DFT results

crystal	symmetry	functional	remark	net moment [μB/formula unit]
trigonal RuSi<sub>3</sub>B<sub>4</sub>C<sub>3</sub>	P3m1, No. 156	DFT (r2SCAN)	the magnetic order is undecided	0.38
trigonal CdMn<sub>3</sub>Te<sub>4</sub>	P-3m1, No. 164	LDA+SOC	another spin order may be lower	4.73
tetragonal Fe<sub>8</sub>Co<sub>2</sub>AlSn	I4/mmm, No. 139	DFT (r2SCAN)	another spin order may be lower	24.32
monoclinic Li<sub>4</sub>Ba<sub>3</sub>Si<sub>2</sub>N<sub>6</sub>	C2/m, No. 12	DFT (r2SCAN)	-	0.00
Heusler Ni<sub>2</sub>TiIn	-	rVV10	-	0.00
monoclinic PtB<sub>2</sub>S<sub>2</sub>	P2<sub>1</sub>/c, No. 14	DFT (r2SCAN)	-	0.00
orthorhombic Sr<sub>6</sub>Ca<sub>2</sub>CoFe<sub>7</sub>O<sub>24</sub>	Cmm2, No. 35	r2SCAN+U	-	31.00
SmCo2N2	I4/mmm	DFT (r2SCAN)	4f moments left out	0.00